{"formula": "CuSc0.367Ga0.633O2", "sg": "R-3m", "case": "random alloy", "xc": "r2SCAN", "formation enthalpy [eV/atom]": -1.88}
{"formula": "RhF₃ (rhodium(III) fluoride)", "sg": "No. 167", "case": "T/K = 300", "xc": "r2SCAN", "κ_lat [W/m·K]": 26, "κ_L (isotopically pure) [W/m·K]": 26, "lattice thermal conductivity including grain-boundary scattering (100 nm grains) [W/m·K]": 15, "phonon thermal diffusivity D_ph [mm²/s]": 9.4, "volumetric specific heat at constant volume [MJ/(m³ K)]": 2.80, "C_v-weighted anharmonic phonon linewidth as % of frequency": 1.7}
{"formula": "Al₃FeMnSi", "sg": "No. 38", "xc": "r2SCAN", "formation enthalpy [eV/atom]": -0.24}
{"formula": "TlNaGeF₆", "sg": "No. 149", "xc": "r2SCAN", "Tl 6s electron count per atom (filled states)": 1.9, "centre of gravity of the occupied Tl 6s states with respect to the top of the valence band [eV]": -1.22, "Tl 6p electron count per atom (filled states)": 0.3, "centre of gravity of the occupied Tl 6p states with respect to the top of the valence band [eV]": -3.07, "Ge 4s electron count per atom (filled states)": 0.5, "centre of gravity of the occupied Ge 4s states with respect to the top of the valence band [eV]": -7.53}
{"formula": "Mn₅As₄", "sg": "No. 36", "xc": "r2SCAN", "calculated E_gap [eV]": 0.00}
{"formula": "Mg₂Si (dimagnesium silicide)", "sg": "No. 62", "xc": "r2SCAN", "ε_1 at 633 nm": 23, "ε_2 at 633 nm": 28}
{"formula": "AuBaP", "sg": "No. 194", "xc": "r2SCAN", "volume [Å³/atom]": 25.8}
{"formula": "MnCs₄S₄", "sg": "No. 137", "xc": "r2SCAN+rVV10", "minimum manganese–sulfur bond distance d_min [Å]": 2.20, "minimum cesium–sulfur bond distance d_min [Å]": 3.50}
{"formula": "ZnRh₉Nb₂", "sg": "No. 123", "xc": "r2SCAN", "Nb 4d PDOS at E_F (states/eV/Nb atom)": 0.44, "Rh 4d PDOS at E_F (states/eV/Rh atom)": 0.69, "Zn 3d PDOS at E_F (states/eV/Zn atom)": 0.030}
{"formula": "ordered Si₀.₅Sn₀.₅", "sg": "No. 187", "case": "1 GPa", "xc": "HSE06", "volume [Å³/atom]": 26.6}
{"formula": "Au₁₄AgGe", "sg": "No. 38", "xc": "r2SCAN", "resistivity × MFP, worst axis [×10⁻¹⁶ Ω m²]": 14.2}
{"formula": "hexagonal elpasolite AlNaCs₂F₆", "xc": "r2SCAN", "Cs 5p electron count per atom (filled states)": 5.9, "centre of gravity of the occupied Cs 5p states with respect to the top of the valence band [eV]": -4.29, "Al 3p electron count per atom (filled states)": 0.5, "centre of gravity of the occupied Al 3p states with respect to the top of the valence band [eV]": -2.73, "F 2p electron count per atom (filled states)": 5.8, "centre of gravity of the occupied F 2p states with respect to the top of the valence band [eV]": -1.17}
{"formula": "SnNiTbLi", "sg": "No. 216", "xc": "PET-OMat-S (machine-learned potential)", "B_0 [GPa]": 82}
{"formula": "Bi(CO3)F", "sg": "P-62m", "xc": "HSE06", "calculated smallest direct band-gap energy E_g,dir [eV]": 4.89, "calculated energy gap including spin-orbit interaction [eV]": 4.06, "calculated smallest direct gap including spin–orbit coupling (SOC) [eV]": 4.06}
{"formula": "RuZrSb", "sg": "No. 216", "xc": "PBEsol with spin–orbit coupling", "ρ(300 K) [μΩ-cm]": 59.0}
{"formula": "C₂₁H₂₈N₂O₆", "sg": "No. 1", "xc": "r2SCAN+rVV10", "average C Bader charge [e]": 0.33, "average H Bader charge [e]": 0.09, "average O Bader charge [e]": -1.15, "average N Bader charge [e]": -1.32}
{"formula": "AlZnRhIr", "sg": "No. 216", "xc": "PET-MAD-S 1.6 (machine-learned potential)", "volume [Å³/atom]": 13.4}
{"formula": "NiV₂B₂", "sg": "No. 127", "xc": "r2SCAN", "ε_1 at 633 nm": 4.1, "ε_2 at 633 nm": 23}
{"formula": "FeMnRb₂H₆", "sg": "No. 164", "xc": "r2SCAN with spin–orbit coupling", "magnetocrystalline anisotropy constant [MJ/m³]": -0.56, "magnetic anisotropy ΔE [meV per magnetic atom]": -0.52, "spin-only magnetisation [T]": 0.39}
{"formula": "MgS (magnesium monosulfide)", "sg": "No. 160", "experimental value": "MgS (Fm-3m): cohesive energy = 739 kJ/mol (heats of formation); MgS (NaCl type, Fm-3m): density = 2.66 g/cm³", "xc": "r2SCAN", "energy above the convex hull [meV/atom]": 27, "atomisation energy per atom [eV/atom]": 3.98, "volumetric mass density [g/cm³]": 2.06}
{"formula": "Ta4Ga2CN", "sg": "P-3m1", "xc": "r2SCAN", "plasma frequency ω_p [eV]": 4.11, "rms Fermi velocity ⟨v_F²⟩^(1/2) [×10⁵ m/s]": 5.66, "ρλ [×10⁻¹⁶ Ω m²]": 17.5, "min. plasma freq. [eV]": 1.87, "Drude plasma energy (maximum over directions) [eV]": 4.86, "ρλ product along the best axis [×10⁻¹⁶ Ω m²]": 12.7}
{"formula": "Ir₆ZrY₅", "sg": "No. 71", "xc": "r2SCAN", "bandwidth of hyperbolic dispersion [eV]": 0.00, "mean imaginary part of the interband dielectric function from 800 to 2500 nm": 43}
{"formula": "AlDy₇S₅", "sg": "No. 63", "xc": "r2SCAN", "volume [Å³/atom]": 22.6}
{"formula": "HgCu₂F₄", "sg": "No. 15", "xc": "r2SCAN", "resistivity × MFP, worst axis [×10⁻¹⁶ Ω m²]": 111, "current spin polarization [%]": 21}